Calculated properties

At the DFT-r2SCAN level, SrGd2O4 (Fd-3m, cubic) shows a rms displacement along one axis at 298 K (Sr) of 0.083 Å, a rms displacement along one axis at 298 K (Gd) of 0.073 Å and a rms displacement along one axis at 298 K (O) of 0.086 Å.
According to DFT-r2SCAN, Sc2TiAl3 (P63/mmc, hexagonal) has a plasma frequency of 2.30 eV, a rms Fermi velocity of 2.24 ×10⁵ m/s, a resistivity times mean free path of 22.6 ×10⁻¹⁶ Ω m², a lowest plasma frequency of 1.98 eV, a highest plasma frequency of 2.83 eV and a resistivity times mean free path along best axis of 15.1 ×10⁻¹⁶ Ω m².